We ran DFT-PBE on elpasolite K2NaRhF6 (Fm-3m) and found that its unit cell volume (Z = 4) is 616.0 Å³.